Computed values

Task: estimate the HSE06+D3(BJ) result for C2H6Cl5TaTe (space group Cmc21) (remark: doubtful: it includes the strain energy of another functional's geometry).
Answer: enthalpy of formation -0.69 eV/atom

Task: estimate the r²SCAN result for Ca3Al3SbSi2O14 (space group P321).
Answer: temperature derivative of thermal pressure in the a direction at room temperature 2.5 MPa/K, ∂P_b/∂T at constant strain at room temperature 2.5 MPa/K and compressive thermal stress along c per unit temperature rise in a fixed cell at room temperature 2.7 MPa/K

Q: What does r2SCAN-L give for CsCl-type IrAl (+1.5% isotropic strain within the (110) plane)?
A: The DOS near E_F (about ±0.2 eV) is 0.322 states/eV per atom, the strain-induced change in total energy is 7.145 meV per atom and the avg. in-plane stress (+ = tension) is 5.719 GPa.

Q: What does r²SCAN give for Tl2VSe2F (space group P2_1/m)?
A: The Curie temperature is 315 K, the T_ord (mean field) is 860 K, the Weiss temperature θ_W is 860 K, the spin wave (SW) bandwidth W_SW is 347 meV, the spin stiffness D is 115 meV Å² and the exchange stiffness coefficient is 0.67 pJ/m.

Task: estimate the r²SCAN result for Na3VO3S (space group R3c).
Answer: EFG V_zz (S) 4.50 ×10²¹ V/m², EFG asymmetry (S) 0.00, absolute value of the nuclear quadrupole coupling constant of sulfur 7.55 MHz and position of the highest-frequency peak in the sulfur NQR spectrum 3.78 MHz

Task: estimate the r²SCAN result for Nb2RuAl3 (space group P6_3/mmc).
Answer: absolute value of the nuclear quadrupole coupling constant of ruthenium 7.06 MHz, position of the highest-frequency peak in the ruthenium NQR spectrum 2.12 MHz, EFG V_zz (Al) -1.47 ×10²¹ V/m², EFG asymmetry (Al) 0.21, absolute value of the nuclear quadrupole coupling constant of aluminum 5.22 MHz and position of the highest-frequency peak in the aluminum NQR spectrum 1.55 MHz

Task: estimate the r²SCAN result for Sr5PtAu (space group P2_1/m).
Answer: enthalpy of formation -0.53 eV/atom

Q: What does r2SCAN+rVV10 give for Nb3Se5Cl7 (space group P2_1/m)?
A: The elastic constant C46 is 7.1 GPa.